Calculated properties

crystal, space group, case, method, remark, result
tetragonal LaRu₂GeP, "I4mm, No. 107", -, optB88-vdW, -, density of electronic states g(E) within roughly 0.2 eV on either side of the Fermi level 0.460 states/eV per atom
rhombohedral Ru₂Ni₂Cu₃ (112̄0) surface, "R3m, No. 160", 3.9 Å thick, hybrid DFT (HSE06), -, density of electronic states g(E) within roughly 0.2 eV on either side of the Fermi level 0.329 states/eV per atom; near-EF spin polarization -25.17 %
orthorhombic Ca₃LaSe₄, "Cmmm, No. 65", -, DFT (r2SCAN), -, density of electronic states g(E) within roughly 0.2 eV on either side of the Fermi level 0.275 states/eV per atom
Mo₂CoB₂, -, "thin film exposing the (100) face, around 11 angstroms thick, outermost cobalt swapped out for rhodium", DFT (r2SCAN), -, density of electronic states g(E) within roughly 0.2 eV on either side of the Fermi level 0.667 states/eV per atom
ZnIr2Ge, Fm-3m, -, rSCAN, -, density of electronic states g(E) within roughly 0.2 eV on either side of the Fermi level 0.387 states/eV per atom; ⟨vF⟩ 3.611 10⁵ m/s
rhombohedral V₃Cr₂C₂N₃, "R3m, No. 160", -, DFT (r2SCAN), "doubtful: the average over energy may be far from the value at the Fermi level itself, and can even change the other way", density of electronic states g(E) within roughly 0.2 eV on either side of the Fermi level 0.585 states/eV per atom
tetragonal Cu₃AlTe₄, "I4̄2m, No. 121", "uniaxially strained by +2% along [001], zero transverse strain", DFT (PBEsol), -, density of electronic states g(E) within roughly 0.2 eV on either side of the Fermi level 0.596 states/eV per atom; energy difference ΔE with respect to the unstrained lattice 2.129 meV atom⁻¹; axial stress under uniaxial loading (tensile positive) 1.422 GPa
orthorhombic La₂Ir₂Ni, "Immm, No. 71", -, DFT (PBEsol), -, density of electronic states g(E) within roughly 0.2 eV on either side of the Fermi level 0.509 states/eV per atom; isotropic shear modulus μ (Hill approximation) 26.32 GPa; Young's modulus E in the Hill approximation 73.76 GPa; Poisson's ratio (Hill) 0.401; polycrystalline longitudinal sound velocity 3.682 km s⁻¹; transverse elastic wave velocity in the polycrystal 1.496 km s⁻¹
tetragonal La₂ScAg₃, "P4/mmm, No. 123", fixed Ca₂ScAg₃ cell, DFT (r2SCAN), -, density of electronic states g(E) within roughly 0.2 eV on either side of the Fermi level 0.888 states/eV per atom; Drude plasma energy ħω_p averaged over directions 4.697 eV; in-plane Drude plasma frequency 5.195 eV; Drude ħω_p (c-axis component) 3.493 eV; direction-averaged resistivity scaling figure of merit (ρ0λ) 11.30 10⁻¹⁶ Ω m²; ρλ figure of merit for basal-plane transport 9.545 10⁻¹⁶ Ω m²
tetragonal Pt₂Cu₃Al₅, "P4/mmm, No. 123", "uniaxially strained by +3.6% along [110], zero transverse strain", DFT (PBEsol), -, density of electronic states g(E) within roughly 0.2 eV on either side of the Fermi level 0.286 states/eV per atom; energy difference ΔE with respect to the unstrained lattice 9.124 meV atom⁻¹; axial stress under uniaxial loading (tensile positive) 6.073 GPa
trigonal Ca₂IrPtO₆, "P3̄m1, No. 164", -, DFT (LDA), -, density of electronic states g(E) within roughly 0.2 eV on either side of the Fermi level 0.593 states/eV per atom
Sr4Zn, I4/mmm, -1.2% biaxial strain in the (100) plane, hybrid DFT (HSE06), -, density of electronic states g(E) within roughly 0.2 eV on either side of the Fermi level 0.971 states/eV per atom; energy difference ΔE with respect to the unstrained lattice 1.482 meV atom⁻¹; average in-plane stress (σxx + σyy)/2 (tensile > 0) -0.398 GPa